DFT results

Sn<sub>2</sub>CoLa<sub>4</sub> (space group No. 11) by DFT-r2SCAN -> states at Fermi level with spin-orbit coupling 0.51 per eV per atom
Y8Sn3AsTe4 (space group R-3m) by r2SCAN+rVV10 -> states at Fermi level with spin-orbit coupling 0.21 per eV per atom
Ca3NpHf2N6 (space group C2/m) by DFT-r2SCAN -> states at Fermi level with spin-orbit coupling 0.10 per eV per atom
Sn<sub>2</sub>Au<sub>6</sub>Sr (space group No. 123) by DFT-r2SCAN -> states at Fermi level with spin-orbit coupling 0.27 per eV per atom
GaInAuLa (space group No. 216) by DFT-r2SCAN -> states at Fermi level with spin-orbit coupling 0.34 per eV per atom
Sn<sub>4</sub>Mg<sub>3</sub>ScSr<sub>2</sub> (space group No. 115) by DFT-r2SCAN -> states at Fermi level with spin-orbit coupling 0.30 per eV per atom
NiMn<sub>4</sub>Hf<sub>5</sub> (space group No. 123) by DFT-r2SCAN -> states at Fermi level with spin-orbit coupling 0.67 per eV per atom, cohesive energy with spin-orbit coupling 4.87 eV/atom
Na2LaPaS4 (space group P2/m) by DFT-r2SCAN -> states at Fermi level with spin-orbit coupling 0.33 per eV per atom
Al<sub>2</sub>Au<sub>6</sub>Ag (space group No. 12) by DFT-r2SCAN -> states at Fermi level with spin-orbit coupling 0.29 per eV per atom
CuHf<sub>4</sub>Si (space group No. 124) by DFT-r2SCAN -> states at Fermi level with spin-orbit coupling 1.06 per eV per atom, cohesive energy with spin-orbit coupling 5.86 eV/atom
MnAu14Ge (space group Amm2) by DFT-r2SCAN -> states at Fermi level with spin-orbit coupling 0.36 per eV per atom
Au<sub>2</sub>Lu<sub>5</sub>Te<sub>2</sub> (space group No. 64) by r2SCAN+rVV10 -> states at Fermi level with spin-orbit coupling 0.77 per eV per atom
SnPd<sub>3</sub>Ba<sub>3</sub> (space group No. 63) by DFT-r2SCAN -> states at Fermi level with spin-orbit coupling 0.61 per eV per atom
Rh<sub>4</sub>Ba<sub>3</sub>Sb<sub>4</sub> (space group No. 71) by r2SCAN+rVV10 -> states at Fermi level with spin-orbit coupling 0.66 per eV per atom
AuAgLaCa (space group No. 216) by DFT-r2SCAN -> states at Fermi level with spin-orbit coupling 0.72 per eV per atom
AuCu<sub>6</sub>Si<sub>2</sub> (space group No. 12) by DFT-r2SCAN -> states at Fermi level with spin-orbit coupling 0.25 per eV per atom
PtYGeSi (space group No. 63) by DFT-r2SCAN -> states at Fermi level with spin-orbit coupling 0.26 per eV per atom
Ti10AuSn6 (space group P-31m) by DFT-r2SCAN -> states at Fermi level with spin-orbit coupling 0.56 per eV per atom
Pd<sub>3</sub>Ta<sub>4</sub>S<sub>16</sub> (space group No. 12) by r2SCAN+rVV10 -> states at Fermi level with spin-orbit coupling 0.11 per eV per atom
Y3SnN2 (space group P63/mmc) by DFT-r2SCAN -> states at Fermi level with spin-orbit coupling 0.20 per eV per atom
Sr2Ag4Sb3As (space group P-4m2) by r2SCAN+rVV10 -> states at Fermi level with spin-orbit coupling 0.30 per eV per atom
Tl2PaWO6 (space group Fm-3m) by DFT-r2SCAN -> states at Fermi level with spin-orbit coupling 0.43 per eV per atom
EuPd2Pt3 (space group P6/mmm) by DFT-r2SCAN -> states at Fermi level with spin-orbit coupling 1.43 per eV per atom
NiIr3Si2 (space group P-4m2) by DFT-r2SCAN -> states at Fermi level with spin-orbit coupling 0.54 per eV per atom, cohesive energy with spin-orbit coupling 6.02 eV/atom